r²SCAN+rVV10 predicts that cubic CdSe(111)A/ZnGeO<sub>3</sub>(0001) has a separation work of 0.776 J/m^2, a shortest nearest-neighbor distance across the interface of 2.37 Å and an interfacial dipole energy of -0.0205 eV.

r²SCAN+rVV10 gives ScPt<sub>3</sub>(100)/Cu(100), fit 3 a separation work of 3.64 J/m^2, a shortest nearest-neighbor distance across the interface of 2.42 Å and a contact potential difference (CPD) of 0.705 eV.